Cs₂SrNb₆Cl₁₈ (R3̄) by r2SCAN+rVV10 => hull distance 0.0 meV atom⁻¹, cohesive energy of the solid 4.42 eV atom⁻¹, crystallographic density Dx 3.80 g/cm3
In₂Te (Cmcm) by r2SCAN+rVV10 => density of states at the Fermi level with spin-orbit coupling 0.30 per eV per atom
VCrMnRu (F4̄3m) by r2SCAN+SOC => orbital moment of V for a-axis magnetisation -0.018 μB, orbital moment of Cr for a-axis magnetisation -0.005 μB, orbital moment of Mn for a-axis magnetisation 0.010 μB, orbital moment of Ru for a-axis magnetisation -0.012 μB
SrGa₂As₂ (P2/m), conduction-band electrons by HSE06+SOC => Seebeck coefficient at 300 K and a carrier concentration of 1e+18 cm⁻³ -265 μV/K, Seebeck coefficient at 300 K and a carrier concentration of 1e+19 cm⁻³ -108 μV/K, Seebeck coefficient at 300 K and a carrier concentration of 1e+20 cm⁻³ -88 μV/K, Seebeck coefficient at 300 K and a carrier concentration of 1e+21 cm⁻³ -42 μV/K
CaZrO3 (R-3), F substituting for O, 1 in 18 by r²SCAN => lattice parameter along the a axis 5.590 Å, lattice constant c 15.25 Å, average of the 4 shortest interatomic distances from the doping site 2.383 Å, change in cell volume per atom 0.722 %
Sr₂Ca₂Bi₂S (I4/mmm), (100) facet, film thickness 10.3 Å by HSE12 => calculated Eg^dir 1.222 eV
Pt7Cu5 (C2/m) by r²SCAN => formation energy per atom -0.12 eV atom⁻¹
cubic cadmium(II) selenide (F4̄3m) by a thermal average over PBEsol's bands (fitted to HSE06's, with spin-orbit coupling) => conductivity effective mass of holes from the HSE06 band structure 0.711 m0
YSeH (P6̄m2) by HSE => formation energy per atom -1.65 eV atom⁻¹
Pt2Mo-type MoNi₂ by HSE12s => cell volume per atom 11.8 Å^3/atom
KHgN₃O₆ (R3) by HSE (remark: doubtful: two programs disagree under PBEsol) => calculated band gap 2.75 eV
RbKH₂I₄ (I422), I422 configuration, 33% heteroatomic pairs by GGA-PBEsol => formation energy per atom -0.92 eV atom⁻¹
NiIn₆ (P4/mmm) by r²SCAN => absorption cross section per unit volume of a small sphere in water from 400 to 700 nm 8.0 μm²/μm³, absorption cross section per unit volume of a small sphere in water from 700 to 1350 nm 1.8 μm²/μm³
BaScAsH2 (Cmcm) by HSE => calculated band gap 0.47 eV
sinoite (disilicon dinitride oxide) by diffusion Monte Carlo on cohesion (with LDA's fixed nodes, against r2SCAN) => change in cohesive energy on going from DFT to diffusion QMC 0.08 eV atom⁻¹
dolomite calcium magnesium dicarbonate (R3̄), Pm(Ca) defect by r2SCAN with HSE06 band edges => zero-phonon line for hole capture in charge state 0 5.26 eV, relaxation energy E_rel (hole capture, initial charge 0) 2.52 eV, ⟨ħω⟩ (h⁺ capture, initial q = 0) 94 meV, ΔEb (classical, nonradiative hole capture, q = 0) 0.74 eV, luminescence peak if a centre of charge 0 captures a hole radiatively 2.74 eV, luminescence band width at 300 K for capture of a hole by the defect with charge 0 1.17 eV
WRuCoPt (Pmmm) by MS-B86bl => net magnetic moment μ 0.27 μB/atom
TaS3 (C2/m), at 300 K by r2SCAN+rVV10 => median group velocity of heat-carrying phonons along the direction of lowest thermal conductivity 1.3 km s⁻¹, τ_median of heat carriers along the axis of smallest κ 72 ps
CoRuSe₂ (P4̄m2) by r2SCAN+rVV10 => DOS(EF) 0.36 per eV per atom
TaNbGe₄ (C2/m), (100) facet, film thickness 8.5 Å by r²SCAN => surface energy σ 1.30 J m⁻²
Sr₆ScCr(BO₃)₆ (R3̄) by r2SCAN+U => mass-specific isochoric heat capacity at 298 K 0.549 J/(g K)
NiCo₂SiO₄ (Cm) by HSE => calculated direct band gap 2.33 eV
SiCN2 (Pmn21), +3% biaxial strain in the (001) plane, other dimensions held by GGA-PBEsol => frequency of the lowest Γ-point optical mode (negative values denote imaginary frequencies) 121.4 cm^-1, direction-averaged optical dielectric constant 5.792, directionally averaged long-wavelength refractive index 2.407
CaY2Rh3 (P4/mmm) by r²SCAN => ε″ (interband, 0.5 eV) 40, ε″ (interband, 0.75 eV) 35, ε″ (interband, 1 eV) 33, ε″ (interband, 1.25 eV) 19, ε″ (interband, 1.5 eV) 13, ε″ (interband, 2 eV) 8.6